compound; space group; case; functional; remark; result
Ca2 In2 S4 Se1; P-3m1, #164; -; HSE06+D3; -; formation energy -1.43 eV per atom
Ge2 N10 Sc2 Ti5; P-3m1, #164; -; r²SCAN+rVV10, for the best-conducting or the mean polarisation; -; energy of the lowest plasmon for the best-conducting or the mean polarisation 1.82 eV
interface between Fe(110) and polar orthorhombic hafnia-structured HfO₂(210); -; -; r²SCAN+rVV10; -; spacing 1.54 Å
C₁₃H₈BrNOS; P2₁, #4; -; r²SCAN+rVV10; -; "energy above hull 317 meV/atom; cohesive energy 5.23 eV/atom; density 1.84 g/cm³"
C₁₃H₂₀ClN₃O₂; P-1, #2; -; r²SCAN+SOC; -; r2SCAN gap with the coupling 3.22 eV
Mg1 N3 P1 Zn1; Cm, #8; (1,1) superlattice; PET-OMat-S (machine-learned potential); -; elastic Debye temperature 702.4 K
Co1 Pt2; Pnma, #62; -; r²SCAN; -; magnetisation 0.78 T
Be2 Cs2 O5 Rb4; C2/m, #12; -; r²SCAN; -; "quadrupole coupling size (Be) 1.53 MHz; highest NQR line (Be) 0.771 MHz"
Mg2 O1 Ra1 S2; Immm, #71; -; PBEsol; -; "lowest optical phonon at the zone centre (negative if imaginary) -83.69 cm⁻¹; mean electronic relative permittivity 4.947; long-wavelength refractive index (mean over directions) 2.224"
In1 Rb1 S4 Y2; P-6m2, #187; -; CHGNet 0.3.0 (machine-learned potential); -; volume 27.0 Å³ per atom
Cu3 In3 O8; P2₁/c, #14; -; r²SCAN shifted to the HSE06 gap; -; "refractive index at long wavelengths 2.48; electronic permittivity 6.13; refractive index at 589 nm 3.81; birefringence at long wavelengths 0.172; birefringence at 589 nm 1.586; onset of direct absorption at 1 per μm 2.04 eV"
perovskite KMgH₃; -; temperature: 600 K; r²SCAN; -; "cubic forces at classical thermal displacements percent of harmonic 25; four phonon percent of heat carrying phonons scattering 14; tunnelling percent of conductivity 8"
As4 Co3 Mg3 O16; P2₁/c, #14; -; r²SCAN+U; -; "electrons per atom (filled shells, O 2p) 5.1; band centre from the valence band top (filled shells, O 2p) -3.09 eV"
Cu1 Nb2 O6; P-1, #2; -; r²SCAN; -; "hole mass (at 7° from b) 1.9 m_e; hole mass (at 8° from the normal to the ab plane) 5.2 m_e; hole mass (at 3° from the normal to the bc plane) 42 m_e"
ordered Mg₀.₂₅Cd₀.₇₅O; Cmmm, #65; Imma-ordered; PBEsol; -; energy relative to the Cmmm order 0.000 meV/atom
GaP(111)B on top of SnS₂(0001); -; -; r²SCAN+rVV10; -; "work of separation 0.543 J/m²; shortest distance across 2.30 Å; interface dipole -0.757 eV"
ordered In₀.₂Al₀.₈N; R-3m, #166; under biaxial strain of -1.6% in the (0001) plane; r²SCAN; -; "lattice constant a 2.894 Å; lattice constant c 36.55 Å; density 5.500 g/cm³; mean distance to the nearest neighbour 2.044 Å; shortest distance from In to its first shell of neighbours 2.240 Å; longest distance from In to its first shell of neighbours 2.240 Å"
Br8 Ga2 Hg1; C2/m, #12; -; r²SCAN+rVV10; -; "electron mass (at 9° from a) 0.59 m_e; electron mass (along b) 0.93 m_e; electron mass (at 9° from the normal to the ab plane) 1.3 m_e"
Pt2ZrS3Te3; P3m1; on the lattice of Hf2ZrS3Te3; HSE06; -; density of states within about 0.2 eV of the Fermi level 0.145 states/eV per atom
Mo2 Nb1 Te6; C2/m, #12; -; r²SCAN+rVV10; -; "states at the Fermi level per eV per atom of its element (Nb 4d) 0.086; states at the Fermi level per eV per atom of its element (Mo 4d) 0.11; states at the Fermi level per eV per atom of its element (Te 5s) 0.001; states at the Fermi level per eV per atom of its element (Te 5p) 0.034"
Au1 Ba2 Ca1 Sr1; P4/mmm, #123; -; r²SCAN+SOC; -; volume 49.6 Å³ per atom
post-perovskite NaZnF₃; -; -; r²SCAN; -; "bulk over shear modulus 2.31; longitudinal sound speed 5.20 km/s; transverse sound speed 2.73 km/s; mean sound speed 3.05 km/s; Debye temperature 405 K; minimum lattice thermal conductivity 1.2 W/(m K)"
Rh1 Sn2 Y6; P-62m, #189; -; r²SCAN; -; "nearest neighbours (Y–Rh) 2.88 Å; nearest neighbours (Y–Sn) 3.25 Å"
Ag1 Cl6 I1 Na2; P1, #1; -; r²SCAN+rVV10; -; "electron mass (at 4° from [011]) 0.33 m_e; electron mass (at 11° from [01−1]) 3.0 m_e; electron mass (at 6° from the normal to the bc plane) 30 m_e"
K2 O6 Ru1 Zr1; Fm-3m, #225; -; MACE-MPA-0 (machine-learned potential); -; formation energy -2.03 eV per atom
Ba2 Ca1 O4 Sr1; P2/m, #10; -; r²SCAN shifted to the HSE06 gap; -; "onset of direct absorption at 1 per μm 3.92 eV; computed onset above band gap 0.17 eV; onset of direct absorption at 10 per μm 4.73 eV; direct absorption at 589 nm 0.00 per μm; efficiency of an ideal solar cell 0.5 μm thick by direct absorption 0.2 %"
ZnS(110)/LaB₆ interface; -; -; r²SCAN with HSE06 band edges; this method failed its lab check; "electron barrier 1.22 eV; hole barrier 2.14 eV"
CsRh6Te2; P4/mmm; -; r²SCAN+rVV10; -; "shear modulus 47 GPa; Young's modulus 117 GPa"
Br4 Ca1 Li1 Rb1; P2₁/m, #11; -; r²SCAN+rVV10; -; "nearest neighbours (Li–Br) 2.41 Å; nearest neighbours (Ca–Br) 2.86 Å; nearest neighbours (Rb–Br) 3.25 Å"
Nb2 S2 Se4 Ti1; R3m, #160; -; r²SCAN+rVV10; -; "states at the Fermi level per eV per atom of its element (Ti 3d) 1.43; states at the Fermi level per eV per atom of its element (Nb 4d) 0.39; states at the Fermi level per eV per atom of its element (Se 4p) 0.067; states at the Fermi level per eV per atom of its element (S 3p) 0.11"
HfZrZn4; Immm; -; PBEsol; -; volume 16.4 Å³ per atom
Mg3 Pd2 Ru1 Sn3 (11-20) surface; P-62m, #189; top layer 2 Sn, then RuPd₂ and, on the other side, top layer Sn, then 2 Mg; r²SCAN; -; "mean surface energy 1.07 J/m²; mean tensile surface stress averaged over directions 1.6 N/m"